SrSn₂F₆ (#15); r2SCAN; electron mass (at 17° from the normal to the bc plane): 0.79 m_e; electron mass (along b): 1.1 m_e; electron mass (at 17° from c): 1.3 m_e
scheelite-type ZrGeO₄, Ag-on-Ge substitution, sublattice concentration 1/4; LDA (remark: doubtful: it includes the strain energy of another functional's geometry); substitution energy: 7.25 eV
Sc2NaAgTe4 (Ima2); r2SCAN; hole mass (harmonic mean over directions): 0.504 m_e
Hf₆CoIr₅ (#10); r2SCAN; formation energy: -0.89 eV/atom
V2O5 (P4/nmm); r²SCAN+rVV10; formation energy: -2.50 eV/atom; vs measured: V2O5 (Pmmn): formation enthalpy = -1600 kJ/mol (298 K)
Zr₂TiZnN (#123); r2SCAN; states at the Fermi level per eV per atom of its element (Zr 4d): 0.59; states at the Fermi level per eV per atom of its element (Ti 3d): 0.63; states at the Fermi level per eV per atom of its element (Zn 3d): 0.017; states at the Fermi level per eV per atom of its element (N 2p): 0.038
non-crystalline hafnium scandium oxynitride (Sc/(Hf+Sc) = 0.09, N/(N+O) = 0.29); r²SCAN with HSE06's shift (remark: a learned potential made the glass); theoretical Tauc gap: 3.755 eV; refractive index at 633 nm: 2.320
C₁₄H₈Cu₂N₆O (#15); r²SCAN+rVV10; quadrupole coupling size (O): 8.18 MHz; highest NQR line (O): 2.44 MHz
Ba₂In₄GaGe₃ (#115); r2SCAN; elastic constant (C11): 59.2 GPa; elastic constant (C12): 57.9 GPa; elastic constant (C13): 27.4 GPa; elastic constant (C33): 77.9 GPa; elastic constant (C44): 22.7 GPa; elastic constant (C66): 18.3 GPa
Rb₂PdSb₂ (#63); r²SCAN+rVV10; electron mass (along a): 0.29 m_e; electron mass (along c): 1.4 m_e; electron mass (along b): 3.3 m_e
SrYScTe₄ (#10); r²SCAN+rVV10; rms displacement along one axis at 0 K (Sr): 0.046 Å; rms displacement along one axis at 0 K (Y): 0.043 Å; rms displacement along one axis at 0 K (Sc): 0.050 Å; rms displacement along one axis at 0 K (Te): 0.040 Å
Ca₄NdO₅ (#12); r2SCAN; density: 4.48 g/cm³; energy above competing phases: 61 meV/atom; states at Fermi level: 0.16 per eV per atom
MnSn4Te5 (I4), (100) surface, ending in SnTe over MnTe and, on the other side, ending in Sn over Te; r²SCAN+rVV10; mean surface energy: 0.39 J/m²; mean tensile surface stress averaged over directions: -0.2 N/m
In₂Al₃AsSb₄ (#160); r2SCAN (remark: doubtful: the gap is so narrow that the bands may be inverted); mean electron effective mass: 0.06 m_e
Zr₂Pt₂InSb (#122); r²SCAN+SOC (remark: The undoped crystal's own electrons and holes change the coefficient by 10 μV/K or more up to 10¹⁹ per cm³ at 900 K, and the second set's often at heavier doping and lower temperature too. Those values hang on the gap, and on giving electrons and holes the same relaxation time. HSE06 gives these bands a gap of 1.16 eV); undoped Seebeck coefficient (600 K): -56 μV/K; undoped Seebeck coefficient (900 K): -105 μV/K
Ta2Ru5GaB2 (P4/mbm); r2SCAN; mean Bader charge (Ta): 1.48 e; mean Bader charge (Ru): -0.57 e; mean Bader charge (Ga): 0.39 e; mean Bader charge (B): -0.26 e
Fr2AgSbCl6 (Fm-3m); r²SCAN+rVV10; formation energy: -1.57 eV/atom
Be₂SnGeAs₄ (#82); PBEsol; lowest optical phonon at the zone centre (negative if imaginary): 83.14 cm⁻¹
(0001)-oriented Ir₂Sb₃ surface (#194); PBEsol; work function: 4.51 eV
Mo₃Si₄ (#139); r2SCAN; energy above competing phases: 250 meV/atom; cohesive energy: 5.28 eV/atom; states at Fermi level: 0.63 per eV per atom
β-Si₃N₄, N monovacancy neighboring H at an interstitial site; r2SCAN (remark: the host may rearrange around v_N–H_i(0)); metastable transition level above valence band (+1/0): 0.46 eV; metastable transition level above valence band (0/-1): 4.07 eV
Pd₆Ag₃Te (#12), temperature: 300; Boltzmann equation in r²SCAN (remark: without scattering by electrons; metallic, and in good metals electrons carry most of the heat; the lattice part leaves out scattering by electrons, so may be too high); mean lattice thermal conductivity in r2SCAN at 300 K: 1.36 W/(m K); lattice thermal conductivity in its worst direction at 300 K by the Boltzmann equation in r2SCAN: 1.16 W/(m K); ratio of the best direction's lattice thermal conductivity to the worst's at 300 K by the Boltzmann equation in r2SCAN: 1.39
Lu₂Ta₂O₇ (#227); r2SCAN; field gradient Vzz (Lu): -23.1 ×10²¹ V/m²; field gradient's asymmetry (Lu): 0.00; quadrupole coupling size (Lu): 1946 MHz; highest NQR line (Lu): 417 MHz; field gradient Vzz (Ta): 25.3 ×10²¹ V/m²; field gradient's asymmetry (Ta): 0.00
AlSbO₄ (#65); r2SCAN; elastic constant (C11): 603 GPa; elastic constant (C12): 22.2 GPa; elastic constant (C13): 101 GPa; elastic constant (C22): 366 GPa; elastic constant (C23): 179 GPa; elastic constant (C33): 505 GPa